DFT results

* NaIr₂ (Fd-3m): HISS conventional cell volume (Z = 8) 399.0 Å³, volume per atom 16.62 Å³
* AlBAs2 (Cm): DFT (PBEsol) volume of the unit cell 450.7 Å³, number of atoms in the cell 24, volume per atom 18.78 Å³
* Ca₂CdSeO₆ (R-3): DFT-LDA volume of the conventional unit cell (hexagonal axes) 347.5 Å³, number of atoms in the cell 30
* Cs₂TlTaS₄ (Aem2): r²SCAN+rVV10 volume of the unit cell (32 atoms) 1060 Å³, volume per atom 33.14 Å³